| Compound | Symmetry | Theory | Result |
|---|---|---|---|
| LiNaAl2S4 | I-4 | optB86b-vdW | volume of the conventional unit cell 340.2 Å³; number of atoms in the cell 16; volume per atom 21.26 Å³ |
| CuMnF4 | #12 | DFT (r2SCAN) | volume of the conventional unit cell 146.0 Å³; number of formula units Z 2; volume per atom 12.17 Å³ |
| Ni6GaSn | P-6m2 | DFT-PBE | volume of the conventional unit cell (Z = 1) 98.17 Å³ |
| TiP2O6 | P21/c | r2SCAN+rVV10 | volume of the conventional unit cell (Z = 2) 227.7 Å³ |
| NaGaF4 | #166 | PET-MAD-S 1.6 (machine-learned potential) | volume of the conventional unit cell (hexagonal axes) 199.7 Å³; number of atoms in the cell 18 |
| K2GeSeTe | P21/m | DFT (LDA) | volume of the conventional unit cell 334.0 Å³; number of formula units Z 2 |
| B2 RuSc | - | DFT-PBE | volume of the conventional unit cell 33.06 Å³; number of atoms in the cell 2 |
| Pd9Al2Bi | P4/mmm | DFT (r2SCAN) | volume of the conventional unit cell (12 atoms) 184.8 Å³; volume per atom 15.40 Å³ |
| BaZn3Al4 | P4/mmm | hybrid DFT (HSE06) | volume of the conventional unit cell 164.9 Å³; number of atoms in the cell 8 |
| Zr2In | #139 | DFT (r2SCAN) | volume of the conventional unit cell (6 atoms) 136.0 Å³; volume per atom 22.66 Å³ |
| PbSn | #51 | DFT-PBEsol | volume of the conventional unit cell (Z = 2) 152.1 Å³ |
| phosphoric anhydride | #15 | DFT (r2SCAN) | volume of the conventional unit cell (Z = 4) 351.4 Å³ |
| Ni3Zn | #194 | DFT (r2SCAN) | volume of the conventional unit cell (Z = 2) 88.32 Å³; volume per atom 11.04 Å³ |
| Sr2ScBiSn2O9 | #65 | MACE-MPA-0 (machine-learned potential) | volume of the conventional unit cell (Z = 2) 413.5 Å³ |
| BeZnTe2 | #122 | DFT-PBEsol | volume of the conventional unit cell (16 atoms) 397.5 Å³ |
| Y2Pt3PdZn2 | #156 | DFT-PBEsol | volume of the conventional unit cell 144.9 Å³; number of formula units Z 1 |